DFT results

Crystal; Space group; Theory; Result
Sc4Bi2PSe; P2/m; DFT-r2SCAN; elastic constant (C46) 14.0 GPa
monoclinic LiAcNpO5; C2/c; r2SCAN+U; "largest spin moment within a sphere 1.01 μB; mean spin splitting in the top 1 eV of filled states 0.026 eV; mean spin splitting in the bottom 1 eV of empty states 0.015 eV; best other order less best altermagnet -0.1 meV per magnetic atom"